Computed values

Q: What does r²SCAN+rVV10 shifted to the HSE06 gap give for C₂₂H₁₆N₂O₂ (P-1, #2)?
A: The long-wavelength index of refraction is 2.06, the high-frequency dielectric constant is 4.26, the refractive index at 589 nm is 2.60, the long-wavelength refractive-index anisotropy is 0.814, the birefringence (λ = 589 nm) is 1.702 and the direct absorption edge (α = 1 μm⁻¹) is 1.99 eV.

Q: What does r²SCAN shifted to the HSE06 gap + SOC give for lanthanum bismuth tantalum oxide (LaBi₂TaO₇) (Imma, #74)?
A: The long-wavelength index of refraction is 2.41, the high-frequency dielectric constant is 5.80, the refractive index at 589 nm is 2.56, the long-wavelength refractive-index anisotropy is 0.052, the birefringence (λ = 589 nm) is 0.089 and the direct absorption edge (α = 1 μm⁻¹) is 2.54 eV.

Task: estimate the r²SCAN shifted to the HSE06 gap result for lead titanium oxide (PbTi₃O₇) (P2₁/m, #11).
Answer: long-wavelength index of refraction 2.33, high-frequency dielectric constant 5.44, refractive index at 589 nm 2.43, long-wavelength refractive-index anisotropy 0.062, birefringence (λ = 589 nm) 0.076 and Abbe's number 19

Q: What does r²SCAN shifted to the HSE06 gap give for Na6AlF12 (R-3)?
A: The long-wavelength index of refraction is 1.43, the high-frequency dielectric constant is 2.04, the refractive index at 589 nm is 1.46, the long-wavelength refractive-index anisotropy is 0.004, the birefringence (λ = 589 nm) is 0.008 and the Abbe's number is 15.

Q: What does r²SCAN shifted to the HSE06 gap give for CeCN₂F (Cmcm, #63)?
A: The long-wavelength index of refraction is 1.93, the high-frequency dielectric constant is 3.71, the refractive index at 589 nm is 1.96, the long-wavelength refractive-index anisotropy is 0.340, the birefringence (λ = 589 nm) is 0.360 and the Abbe's number is 38.

Q: What does r²SCAN shifted to the HSE06 gap give for NaTl₃Se₂O₈ (P-3m1, #164)?
A: The long-wavelength index of refraction is 1.93, the high-frequency dielectric constant is 3.71, the refractive index at 589 nm is 1.97, the long-wavelength refractive-index anisotropy is 0.041, the birefringence (λ = 589 nm) is 0.048 and the Abbe's number is 27.

Task: estimate the r²SCAN+rVV10 shifted to the HSE06 gap result for AgPS₃ (P4₂/mnm, #136).
Answer: long-wavelength index of refraction 2.35, high-frequency dielectric constant 5.52, refractive index at 589 nm 2.49, long-wavelength refractive-index anisotropy 0.216, birefringence (λ = 589 nm) 0.264 and direct absorption edge (α = 1 μm⁻¹) 3.02 eV

Task: estimate the r²SCAN+U shifted to the HSE06 gap result for YbFeP₂O₈ (C2/m, #12).
Answer: long-wavelength index of refraction 1.73, high-frequency dielectric constant 3.00, refractive index at 589 nm 1.76, long-wavelength refractive-index anisotropy 0.078, birefringence (λ = 589 nm) 0.089 and Abbe's number 36